Q: What does HSE06+D3 give for InGaSeS$_{2}$ in Cmc2$_{1}$?
A: The unit-cell volume (20 atoms) is 449.6 Å³.

Q: What does DFT-PBE give for GaAl2N2As in Imm2?
A: The unit-cell volume (12 atoms) is 169.1 Å³.

Q: What does r2SCAN+rVV10 give for FeVTe$_{3}$ in P2$_{1}$/m?
A: The unit-cell volume (10 atoms) is 260.0 Å³ and the volume per atom is 26.00 Å³.

Q: What does DFT-r2SCAN give for La$_{2}$O$_{3}$ in Pnma?
A: The unit-cell volume is 315.8 Å³, the number of formula units Z is 4 and the volume per atom is 15.79 Å³.

Q: What does MACE-MPA-0 (machine-learned potential) give for Nb$_{3}$MnO$_{6}$ in P6$_{3}$22?
A: The unit-cell volume (Z = 2) is 260.7 Å³.

Q: What does revTPSS give for Hf2InN in R3m?
A: The unit-cell volume (hexagonal axes) is 197.8 Å³ and the number of formula units Z is 3.

Q: What does MACE-MPA-0 (machine-learned potential) give for InSnSb in P63mc?
A: The unit-cell volume is 185.4 Å³, the number of formula units Z is 2 and the volume per atom is 30.90 Å³.

Task: estimate the DFT-r2SCAN result for Sc$_{4}$N in R-3m.
Answer: unit-cell volume (hexagonal axes, 45 atoms) 871.2 Å³